Calculated properties

PBEsol gives platinum(IV) sulfide (PtS2) (No. 227) a cell volume (Z = 16) of 974.7 Å³.
r2SCAN+rVV10 gives magnesium indium selenide (MgIn2Se4) (No. 74) a volume of the conventional unit cell of 712.6 Å³ and a number of formula units Z of 4.
r2SCAN predicts that Ti3CoNi4Si4 (No. 6) has a unit cell volume of 149.3 Å³ and a number of formula units Z of 1.
HSE06 gives ZnGeTeO6 (No. 149) a unit-cell volume (9 atoms) of 97.47 Å³.
HSE06 gives CaMg4O5 (No. 166) a volume of the unit cell (hexagonal axes, Z = 3) of 303.9 Å³.
PBEsol gives Pb2SSe (P3m1) a volume of the conventional unit cell of 133.0 Å³ and a number of atoms in the cell of 4.
r2SCAN predicts that NbWMo (No. 42) has a unit-cell volume (12 atoms) of 196.9 Å³.
MACE-MPA-0 (machine-learned potential) predicts that CoMo (P-6m2) has a cell volume of 26.25 Å³, a number of atoms in the cell of 2 and a volume per atom of 13.12 Å³.
r2SCAN gives wurtzite BP (P63mc) a conventional cell volume (Z = 2) of 46.55 Å³.
r2SCAN predicts that TiRu2RhAl2 (No. 65) has a conventional cell volume (12 atoms) of 163.7 Å³.
r2SCAN+rVV10 predicts that HgCdSeS (No. 160) has a volume of the unit cell (hexagonal axes, 12 atoms) of 323.5 Å³.
PET-OMat-S (machine-learned potential) predicts that Hf2Co3Ni4 (No. 12) has a conventional cell volume (18 atoms) of 228.0 Å³.
r2SCAN gives Ba3Au3Zn (No. 12) a volume of the conventional unit cell of 879.2 Å³ and a number of formula units Z of 4.
PET-MAD-S 1.6+D3(BJ) (machine-learned potential) predicts that Ga8Te3Se5 (No. 156) has a unit cell volume of 424.7 Å³ and a number of formula units Z of 1.
HISS predicts that Ti3Ag (Pm-3n) has a unit cell volume (Z = 2) of 133.0 Å³ and a volume per atom of 16.62 Å³.
LDA gives rock-salt titanium monocarbide (No. 225) a unit cell volume (Z = 4) of 77.45 Å³.
optPBE-vdW gives Zn2PN3 (Cmce) a volume of the conventional unit cell of 502.4 Å³ and a number of atoms in the cell of 48.
r2SCAN predicts that PuAl2 (No. 227) (remark: not the ground state) has a cell volume V (24 atoms) of 479.5 Å³.
HSE06 predicts that SrZnC2O6 (R-3) has a cell volume (hexagonal axes) of 352.4 Å³ and a number of atoms in the cell of 30.
GFN1-xTB (tight binding) predicts that germanium carbide (GeC) (No. 187) has a cell volume (Z = 1) of 22.65 Å³ and a volume per atom of 11.33 Å³.
PET-OMat-S (machine-learned potential) predicts that CaYS2 (No. 166) has a volume of the conventional unit cell (hexagonal axes) of 263.8 Å³ and a number of atoms in the cell of 12.
MACE-MPA-0 (machine-learned potential) predicts that SnSiO4 (No. 3) has a unit cell volume of 285.5 Å³ and a number of atoms in the cell of 18.
PET-OMat-S (machine-learned potential) gives MgLa4Ag2Zn (No. 166) a volume of the unit cell (hexagonal axes) of 684.5 Å³ and a number of formula units Z of 3.
r2SCAN predicts that CaPd6Sn (No. 225) has a cell volume of 524.5 Å³ and a number of atoms in the cell of 32.
r2SCAN gives praseodymium oxyiodide (PrOI) (No. 129) a volume of the unit cell (Z = 2) of 162.9 Å³.
PET-OMat-S (machine-learned potential) gives α-manganese(II) selenide (No. 225) (remark: not the ground state) a volume of the conventional unit cell of 159.5 Å³ and a number of atoms in the cell of 8.
r2SCAN gives hexagonal tungsten carbide (No. 187) a unit cell volume (2 atoms) of 20.83 Å³.
SevenNet-0 (machine-learned potential) gives HfZrGe2O8 (No. 115) a cell volume (12 atoms) of 131.8 Å³.
r2SCAN gives GeSi2O6 (No. 5) a unit cell volume (18 atoms) of 232.3 Å³.
r2SCAN predicts that magnesium indium telluride (MgIn2Te4) (No. 40) has a volume of the conventional unit cell (Z = 4) of 1014 Å³.
rigid-ion Morse (force field) gives ilmenite magnesium metastannate a cell volume (hexagonal axes, Z = 6) of 343.6 Å³.
HSE06 gives CdZn2In2O6 (R3m) a conventional cell volume (hexagonal axes, 33 atoms) of 444.3 Å³.